1. Sr$_{2}$Ga$_{2}$Sn$_{3}$ (No. 12): r²SCAN formation energy -0.50 eV per atom